Crystal & Symmetry & Method & Net moment [μB/formula unit] \\
\hline
CuMg4O5 & I4/mmm & r2SCAN+U & 1.0 \\